{"compound": "Lu2PtSi3 (lutetium platinum silicide)", "space_group": "P6/mmm, hexagonal", "system": "hydrogen interstitial (H_i)", "method": "r2SCAN", "binding energy of a single interstitial H atom [eV]": 0.01, "lattice volume expansion due to a single hydrogen interstitial [Å³]": 1.8, "ΔM_tot of the cell on adding one H atom [Bohr magnetons]": 0.00}
{"compound": "B1 tantalum(IV) carbide", "system": "hydrogen interstitial (H_i)", "method": "r2SCAN", "remark": "sensitive to the k-mesh", "binding energy of a single interstitial H atom [eV]": -2.00}